Simulation summary

Compound; Space group; Functional; Volume of the conventional unit cell [Å³]; Number of atoms in the cell
Fe₂Pd₂Ni₃ intermetallic; C2/m; EAM (force field); 173.6; 14